Simulation summary

crystal	symmetry	case	method	remark	result
V₂Te₂O₉	P2₁/c, #14	vanadium vacancy, site 4e at 0.29 0.54 0.26	r2SCAN with HSE06 band edges	-	zero-phonon line for hole capture in charge state -3 1.62 eV; reorganization energy for hole capture by the q = -3 defect 0.86 eV; classical hole capture barrier (q = -3) 0.17 eV; emission peak energy for radiative hole capture in charge state -3 0.76 eV
stillwellite-type BaBPO₅	-	N-on-O substitution, site 6c at 0.14 0.32 0.96	r2SCAN with HSE06 band edges	-	zero-phonon line energy E_ZPL for capture of an electron by the defect with charge 0 5.17 eV; Franck–Condon shift for electron capture at charge 0 1.29 eV; mean phonon energy ħω for electron capture at q = 0 98 meV; S (Huang–Rhys, lower bound) for e⁻ capture at q = 0 13.2; classical barrier for nonradiative electron capture in the 0 charge state 2.90 eV; emission peak energy for radiative electron capture in charge state 0 3.88 eV
Zr(PO4)F	C2/c	Cl on O's site, site 8f at 0.16 0.01 0.41	r2SCAN with HSE06 band edges	-	zero-phonon line for hole capture in charge state -1 4.30 eV; reorganization energy for hole capture by the q = -1 defect 1.47 eV; ⟨ħω⟩ (h⁺ capture, initial q = -1) 89 meV; lower-bound Huang-Rhys factor for capture of a hole by the defect with charge -1 16.6; classical hole capture barrier (q = -1) 1.36 eV; emission peak energy for radiative hole capture in charge state -1 2.83 eV
RbTmO2	R-3m	C on O's site	r2SCAN with HSE06 band edges	further charges may be stable	zero-phonon line energy E_ZPL for capture of an electron by the defect with charge +1 3.08 eV
Hf₂Y₂O₅Se₂	I4/mmm, #139	F-on-O substitution, site 8g at 0 0.5 0.1	r2SCAN with HSE06 band edges	-	zero-phonon line for hole capture in charge state -1 2.24 eV
ordered Ga₀.₅Al₀.₅P	P-4m2, #115	P vacancy	r2SCAN with HSE06 band edges	further charges may be stable	zero-phonon line for hole capture in charge state 0 1.47 eV; reorganization energy for hole capture by the q = 0 defect 0.41 eV; ⟨ħω⟩ (h⁺ capture, initial q = 0) 26 meV; lower-bound Huang-Rhys factor for capture of a hole by the defect with charge 0 16.2; classical hole capture barrier (q = 0) 0.68 eV; emission peak energy for radiative hole capture in charge state 0 1.06 eV
AlCuCl₄	P-42c, #112	Ni-on-Cu substitution	r2SCAN with HSE06 band edges	-	zero-phonon line energy E_ZPL for capture of an electron by the defect with charge +1 3.21 eV; Franck–Condon shift for electron capture at charge +1 0.31 eV; mean phonon energy ħω for electron capture at q = +1 46 meV; S (Huang–Rhys, lower bound) for e⁻ capture at q = +1 6.6; classical barrier for nonradiative electron capture in the +1 charge state 6.93 eV; emission peak energy for radiative electron capture in charge state +1 2.91 eV
TiBa₂S₄	Pnma, #62	Ho-on-Ba substitution, site 4c at 0.02 0.25 0.17	r2SCAN+rVV10 with HSE06 band edges	further charges may be stable	zero-phonon line for hole capture in charge state 0 2.48 eV; reorganization energy for hole capture by the q = 0 defect 0.49 eV; ⟨ħω⟩ (h⁺ capture, initial q = 0) 31 meV; lower-bound Huang-Rhys factor for capture of a hole by the defect with charge 0 15.8; classical hole capture barrier (q = 0) 2.00 eV; emission peak energy for radiative hole capture in charge state 0 1.98 eV
TiS3	P21/m	N on S's site, site 2e at 0.62 0.25 0.83	r2SCAN+rVV10 with HSE06 band edges	-	zero-phonon line energy E_ZPL for capture of an electron by the defect with charge 0 0.61 eV; Franck–Condon shift for electron capture at charge 0 0.31 eV; mean phonon energy ħω for electron capture at q = 0 42 meV; S (Huang–Rhys, lower bound) for e⁻ capture at q = 0 7.3; classical barrier for nonradiative electron capture in the 0 charge state 0.08 eV
TiZrBa₂O₆	Fm-3m, #225	antisite Zr on the Ba sublattice	r2SCAN with HSE06 band edges	further charges may be stable	zero-phonon line for hole capture in charge state +1 3.68 eV; reorganization energy for hole capture by the q = +1 defect 0.81 eV; ⟨ħω⟩ (h⁺ capture, initial q = +1) 78 meV; lower-bound Huang-Rhys factor for capture of a hole by the defect with charge +1 10.4; classical hole capture barrier (q = +1) 2.53 eV; emission peak energy for radiative hole capture in charge state +1 2.86 eV
chalcopyrite InCuTe₂	-	Te vacancy	r2SCAN+rVV10 with HSE06 band edges	-	zero-phonon line for hole capture in charge state -1 0.81 eV; reorganization energy for hole capture by the q = -1 defect 0.18 eV; ⟨ħω⟩ (h⁺ capture, initial q = -1) 11 meV; lower-bound Huang-Rhys factor for capture of a hole by the defect with charge -1 16.6; classical hole capture barrier (q = -1) 0.57 eV; emission peak energy for radiative hole capture in charge state -1 0.63 eV
olivine Mg₂SiO₄	-	F-on-O substitution, site 8d at 0.16 0.53 0.28	r2SCAN with HSE06 band edges	-	zero-phonon line for hole capture in charge state -1 5.13 eV; reorganization energy for hole capture by the q = -1 defect 1.86 eV; ⟨ħω⟩ (h⁺ capture, initial q = -1) 67 meV; lower-bound Huang-Rhys factor for capture of a hole by the defect with charge -1 27.9; classical hole capture barrier (q = -1) 1.43 eV; emission peak energy for radiative hole capture in charge state -1 3.27 eV
In₂AgAsS₂	I-4m2, #119	Mn-on-In substitution	r2SCAN+rVV10 with HSE06 band edges	-	zero-phonon line for hole capture in charge state -1 0.53 eV; reorganization energy for hole capture by the q = -1 defect 0.10 eV; emission peak energy for radiative hole capture in charge state -1 0.44 eV; emission bandwidth at 300 K for hole capture by a center of charge -1 0.17 eV
TiAl₄O₈	C2/m, #12	antisite Ti on the Al sublattice, site 4i at 0.24 0 0.63	r2SCAN with HSE06 band edges	further charges may be stable; Its formation energy is below zero at every Fermi level, so either the crystal takes up this defect in bulk, or a competing phase that would limit it isn't listed	zero-phonon line for hole capture in charge state 0 3.25 eV; reorganization energy for hole capture by the q = 0 defect 0.87 eV; ⟨ħω⟩ (h⁺ capture, initial q = 0) 89 meV; lower-bound Huang-Rhys factor for capture of a hole by the defect with charge 0 9.7; classical hole capture barrier (q = 0) 1.64 eV; emission peak energy for radiative hole capture in charge state 0 2.39 eV
VCu₃Se₄	P-43m, #215	native Cu interstitial	r2SCAN with HSE06 band edges	-	zero-phonon line for hole capture in charge state 0 1.09 eV; reorganization energy for hole capture by the q = 0 defect 0.03 eV; emission peak energy for radiative hole capture in charge state 0 1.06 eV; emission bandwidth at 300 K for hole capture by a center of charge 0 0.10 eV
sinoite (Si₂ON₂)	-	Ti-on-Si substitution	DD-RSH-CAM	-	zero-phonon line for hole capture in charge state -1 4.80 eV; reorganization energy for hole capture by the q = -1 defect 1.10 eV; ⟨ħω⟩ (h⁺ capture, initial q = -1) 108 meV; lower-bound Huang-Rhys factor for capture of a hole by the defect with charge -1 10.3; emission peak energy for radiative hole capture in charge state -1 3.69 eV